{"formula": "Tl7InS4", "sg": "P3m1", "xc": "PBEsol", "remark": "doubtful: it relaxed to a cell whose proportions differ from the given one's by over 8%", "cell volume V (Z = 1) [Å³]": 341.4}
{"formula": "FeGeS2", "sg": "P2_1/m", "xc": "r2SCAN+rVV10", "cell volume V [Å³]": 158.1, "number of atoms in the cell": 8}
{"formula": "IrAl2", "sg": "Fm-3m", "xc": "WC", "cell volume V (Z = 4) [Å³]": 201.0, "volume per atom [Å³]": 16.75}
{"formula": "Mg3HgTe4", "sg": "P-43m", "xc": "rev-vdW-DF2", "cell volume V [Å³]": 274.5, "number of formula units Z": 1, "volume per atom [Å³]": 34.31}